First-principles data

* AlFeMn2Nb2 (#63): PBEsol+DMFT Sommerfeld coefficient γ 91.32 mJ/(mol K²)
* Au6InSc2 (#12): DFT-r2SCAN energy above the convex hull 48 meV/atom, cohesive energy E_c 4.06 eV atom⁻¹, density of states at the Fermi energy 0.31 per eV per atom, band-structure Sommerfeld coefficient γ_band 6.66 mJ/(mol K²), volumetric mass density 13.77 g/cm3, formation enthalpy with spin-orbit coupling -0.626 eV atom⁻¹
* Ga2NTi3 (#213): r²SCAN, harmonic upper-to-lower edge frequency ratio of the lowest phonon band gap (r2SCAN, 1 if no gap) 1.4, ZPVE (r²SCAN) 49.1 meV/atom, phonon entropy at 298 K calculated with r2SCAN 140.4 J/(mol K)
* Cu2La2Pd5 (#123): DFT-r2SCAN energy above the convex hull 67 meV/atom, cohesive energy E_c 4.62 eV atom⁻¹, density of states at the Fermi energy 0.32 per eV per atom, band-structure Sommerfeld coefficient γ_band 6.84 mJ/(mol K²), volumetric mass density 9.48 g/cm3